* NdFe4Co5Si4 [#140]: PBE volume of the conventional unit cell 696.1 Å³, number of atoms in the cell 56
* Pt2B [#123]: MS-B86bl volume of the conventional unit cell 38.26 Å³, number of formula units Z 1, volume per atom 12.75 Å³